Calculated properties

With r2SCAN, we obtain for Rb2KRhF6 (Fm-3m, #225) a computed E_gap of 2.82 eV.
Calculations on a NbMoN(100) slab (P4/nmm, #129) (d_slab = 6.1 Å) with r2SCAN yield an average nearest-neighbor distance of 2.084 angstrom, a separation of the film's two opposite outermost atomic planes of 4.631 angstrom and a shortest interatomic distance of 1.999 angstrom.
With r2SCAN+U and HSE06, we obtain for FeSO3 (Pnma, #62) a max. polar LO freq. of 989 cm⁻¹.
Calculations on Nd2Fe2O3Se2 (I4/mmm, #139) with r2SCAN yield a r.m.s. amplitude of thermal vibration of Nd along the c-axis at T = 298 K of 0.086 angstrom, a r.m.s. amplitude of thermal vibration of Nd transverse to the c-axis at T = 298 K of 0.071 angstrom, a r.m.s. amplitude of thermal vibration of Fe along the c-axis at T = 298 K of 0.125 angstrom, a r.m.s. amplitude of thermal vibration of Fe transverse to the c-axis at T = 298 K of 0.089 angstrom, a r.m.s. amplitude of thermal vibration of O along the c-axis at T = 298 K of 0.125 angstrom and a r.m.s. amplitude of thermal vibration of O transverse to the c-axis at T = 298 K of 0.075 angstrom.
Experiment gives TaN (hexagonal) a formation enthalpy of -251 kJ/mol (298 K). Calculations on rock salt TaN with PET-MAD (a learned potential that was trained on r2SCAN), at its own relaxed structure and not DFT's yield a ΔEf of -0.95 eV/atom.
Calculations on Fe3Ni4 (Immm, #71) with r2SCAN yield an rms displacement of Fe along the a axis at 298 K of 0.074 angstrom, an RMS atomic displacement (Fe, b axis, 298 K) of 0.069 angstrom, a r.m.s. amplitude of thermal vibration of Fe along the c-axis at T = 298 K of 0.068 angstrom, an rms displacement of Ni along the a axis at 298 K of 0.070 angstrom, an RMS atomic displacement (Ni, b axis, 298 K) of 0.073 angstrom and a r.m.s. amplitude of thermal vibration of Ni along the c-axis at T = 298 K of 0.067 angstrom.
With r2SCAN, we obtain for Ag2HfTeO6 (R3, #146) a percent change in lattice parameter a per 1% change in volume of 0.11 and a Δc/c (%) per 1% ΔV/V of 0.77.
With r2SCAN, we obtain for Rh2GeAs (Pmc2_1, #26) an electronic density of states at the Fermi level N(EF) of 0.16 per eV per atom.